[PBEsol+DMFT] RhTa5 in #123: electronic heat capacity coefficient = 11.448 mJ/(mol K²)